Within r²SCAN+U, orthorhombic F₇RbVZr (Cmcm, orthorhombic) is found to have an average Bader charge of Rb of 0.93 e, an average Bader charge of Zr of 2.88 e, an average Bader charge of V of 1.68 e and an average Bader charge of F of -0.78 e.
the cubic Br₆PoRb₂ (111) surface (Fm-3m, cubic) (18.7 Å film) was studied in hybrid DFT (HSE06), where its surface formation energy equals 0.04 J/m².